Calculated properties

At the r2SCAN level, tetragonal La-Al compound La₅Al₃ [No. 140] shows a modulus of hydrostatic compression of 39.5 GPa.